DFT results

* graftonite-type Mn<sub>3</sub>(PO<sub>4</sub>)<sub>2</sub>: r²SCAN+U theoretical band gap E<sub>g</sub> 3.2 eV
* PtP<sub>2</sub>Br<sub>8</sub> in C2/m, No. 12: r²SCAN+rVV10 theoretical band gap E<sub>g</sub> 1.5 eV
* Rb3ErV2O8 in P-3m1: HSE06 (remark: not the ground state) theoretical band gap E<sub>g</sub> 5.0 eV
* K<sub>3</sub>DyAs<sub>2</sub>S<sub>8</sub> in C2/c, No. 15: HSE06 (remark: 4f levels left out) theoretical band gap E<sub>g</sub> 2.8 eV
* CaB2HfO6 in R-3c, -3.6% biaxial strain in the (0001) plane: HSE06 theoretical band gap E<sub>g</sub> 6.9 eV
* Mn<sub>5</sub>B<sub>2</sub>As in I4/mcm, No. 140: r2SCAN theoretical band gap E<sub>g</sub> 0.0 eV
* Ba<sub>2</sub>MnSeO<sub>6</sub> in P4/mmm, No. 123: HSE06 (remark: not the ground state) theoretical band gap E<sub>g</sub> 0.0 eV
* antifluorite Na2S in Fm-3m: HSE06 theoretical band gap E<sub>g</sub> 3.6 eV
* YScNb3C4 in Cm, +2.4% biaxial strain in the (001) plane: HSE06 theoretical band gap E<sub>g</sub> 0.0 eV
* Tl<sub>3</sub>VS<sub>4</sub> in I-43m, No. 217, on the r2SCAN+rVV10 structure: r²SCAN0 theoretical band gap E<sub>g</sub> 3.6 eV [lab value: optical gap = 1.8 eV (optical transmittance edge)]
* NiNb<sub>2</sub>O<sub>6</sub> in P4<sub>2</sub>/mnm, No. 136: r2SCAN theoretical band gap E<sub>g</sub> 2.1 eV [lab value: NiNb2O6 (columbite-type orthorhombic, Pbcn): band gap = 2.2 eV]
* ordered GeSe<sub>0.25</sub>Te<sub>0.75</sub> in Pm, No. 6, +0.8% uniaxial strain along [100]: r²SCAN+rVV10 theoretical band gap E<sub>g</sub> 0.3 eV